With r2SCAN+rVV10, we obtain for Ba2ScAlSe5 (space group Cmc21) a rms displacement at 298 K (Ba, a) of 0.092 Å, a rms displacement at 298 K (Ba, b) of 0.117 Å, a rms displacement at 298 K (Ba, c) of 0.115 Å, a rms displacement at 298 K (Sc, a) of 0.094 Å, a rms displacement at 298 K (Sc, b) of 0.103 Å and a rms displacement at 298 K (Sc, c) of 0.103 Å.

Calculations on amorphous MoWN (atomic ratio Mo:W:N = 47:20:33) with DFT-r2SCAN (remark: a learned potential made the glass; this method failed its lab check) yield a total thermal conductivity (100 K) of 1.74 W/(m K), a total thermal conductivity (150 K) of 2.48 W/(m K), a total thermal conductivity (200 K) of 3.19 W/(m K), a total thermal conductivity (250 K) of 3.90 W/(m K), a total thermal conductivity (400 K) of 6.01 W/(m K) and a total thermal conductivity (500 K) of 7.46 W/(m K).

Calculations on AgThPO (space group P4/nmm, #129) with DFT-r2SCAN yield a rms displacement along one axis at 0 K (Th) of 0.028 Å, a rms displacement along one axis at 0 K (Ag) of 0.043 Å, a rms displacement along one axis at 0 K (P) of 0.049 Å and a rms displacement along one axis at 0 K (O) of 0.056 Å.

With DFT-r2SCAN, we obtain for U4CeCN4 (space group R-3m, #166) a volume of 15.2 Å³/atom.

Calculations on NiMn5Cl12 (space group C2/m) with r2SCAN+U+rVV10 yield a nearest neighbours (Ni–Cl) of 2.43 Å and a nearest neighbours (Mn–Cl) of 2.53 Å.

Calculations on NbLaO4 (space group P2/c, #13) with DFT-r2SCAN yield an elastic constant (C44) of 61.0 GPa, an elastic constant (C55) of 54.7 GPa, an elastic constant (C66) of 55.0 GPa, an elastic constant (C15) of 17.3 GPa, an elastic constant (C25) of -7.2 GPa and an elastic constant (C35) of -5.4 GPa.

Calculations on Br substituting for S (next to 3 Mo) in WMo3S4Te4 (space group P-6m2) (1 in 16) with r2SCAN+rVV10 (remark: doubtful) yield a net spin moment of the cell of 0.178 μB and a largest spin moment on one atom of 0.083 μB.

Calculations on Ga2CuAgTe2Se2 (space group C2, #5) with r2SCAN+rVV10 yield an electrons per atom (filled shells, Ga 4p) of 1.8, an electrons per atom (filled shells, Te 5s) of 1.7, a band centre from the valence band top (filled shells, Te 5s) of -11.54 eV, an electrons per atom (filled shells, Te 5p) of 4.4, a band centre from the valence band top (filled shells, Te 5p) of -3.01 eV and an electrons per atom (filled shells, Se 4p) of 4.6.